DFT results

At the r2SCAN level, VSb(SeO₃)₄ (P2₁/c) shows a size of the spin moment per vanadium atom with spin-orbit interaction included of 1.51 Bohr magnetons and a total ms (with SOC) of 2.00 μB per formula unit.
According to r2SCAN with spin–orbit coupling, ZnGaAlTe₃Se (P1) has a r2SCAN Eg w/ SOC of 1.49 eV.
At the r2SCAN level, CrB (Cmcm) shows a ρλ along the worst axis of 13.1 ×10⁻¹⁶ Ω m².
According to r2SCAN+U, Na2MnF5 (P21/c) has a ΔHf of -2.95 eV atom⁻¹.
At the r2SCAN level, Ga2(SeO3)3 (P63/m) (at 600 K) shows a 3rd-order/2nd-order force ratio in percent for thermal displacements with classical statistics of 20, a 100 × τ_4ph⁻¹/τ_total⁻¹ for heat-carrying modes of 13 and a wave-like tunneling share of κL in percent of 18.
According to r2SCAN, MgVGe (P4/nmm) has an absolute value of the nuclear quadrupole coupling constant of vanadium of 3.07 MHz, a highest nuclear quadrupole resonance frequency of vanadium of 0.654 MHz, an electric field gradient (EFG) Vzz at germanium nuclei of -1.76 ×10²¹ V/m², an asymmetry parameter of the electric field gradient at Ge of 0.58, an absolute value of the nuclear quadrupole coupling constant of germanium of 8.36 MHz and a highest nuclear quadrupole resonance frequency of germanium of 1.35 MHz.
At the HSE06 level, KCeMgBr₆ (P3̄1c) shows a computed minimum direct band gap of 4.81 eV.
According to HSE06, Ag₄SiCO₆ (Pm) (remark: doubtful: it includes the strain energy of another functional's geometry) has a ΔHf of -1.08 eV atom⁻¹.
According to r2SCAN, LuNiH₄ (Cmcm) has a 5d-projected electron count per Lu site in the occupied bands of 2.2, a band center ε_5d − EF of occupied Lu states of -4.93 eV, a 4f-projected electron count per Lu site in the occupied bands of 14, a band center ε_4f − EF of occupied Lu states of -5.74 eV, a 3d-projected electron count per Ni site in the occupied bands of 8.9 and a band center ε_3d − EF of occupied Ni states of -2.74 eV.
At the r2SCAN+U level, Sr₃Co₂NbO₉ (C2) shows an electron m* at 4° relative to [101̄] of 0.40 m₀, a me*[010] of 4.8 m₀ and an electron m* at 24° relative to [101] of 7.0 m₀.
According to r2SCAN+rVV10, KInBr3 (P-3) has a minimum In–Br interatomic distance of 2.61 Å and a minimum K–Br interatomic distance of 3.24 Å.
At the r2SCAN+rVV10 level, CsLi₂(NH₂)₃ (Cmcm) shows a hole effective mass along the c axis of 0.66 m₀, a b-axis hole effective mass of 4.9 m₀ and an effective mass of holes in the a direction of 5.6 m₀.